Computed values

Calculations on AlB2As3 (I-4m2) (pressure: 2.5 GPa) with r2SCAN (remark: doubtful: two programs disagree under PBEsol) yield a lattice contribution to the c-axis thermal conductivity at room temperature of 70.00 W m⁻¹ K⁻¹.